Simulation summary

Compound & Space group & Theory & Remark & Result \\
\hline
As1 Mn1 Pd15 S15 & P1, No. 1 & r²SCAN & - & cell volume V (Z = 1) 563.2 Å³ \\
As2 K1 P1 Zn4 & R-3m, No. 166 & r2SCAN+rVV10 & - & cell volume V (hexagonal axes, Z = 3) 497.8 Å³; volume per atom 20.74 Å³ \\
hexagonal close-packed tantalum metal & - & EAM (force field) & doubtful: it relaxed to a cell whose proportions differ from the given one's by over 8% & cell volume V 35.48 Å³; number of atoms in the cell 2; volume per atom 17.74 Å³ \\
Ag8 Cu1 & C2/m, No. 12 & GGA-PBEsol & - & cell volume V (18 atoms) 289.4 Å³ \\
Mg4 Sn5 & I4/mmm, No. 139 & r²SCAN & - & cell volume V (Z = 2) 435.1 Å³ \\
La3TiBi5 & P63/mcm & r²SCAN & - & cell volume V (Z = 2) 541.4 Å³; volume per atom 30.08 Å³ \\
Pb2CdSeTe2 & Imm2 & r²SCAN & - & cell volume V (Z = 2) 369.1 Å³; volume per atom 30.76 Å³ \\
copper zinc tin sulfide & Pm, No. 6 & GGA-PBEsol & - & cell volume V (8 atoms) 156.4 Å³ \\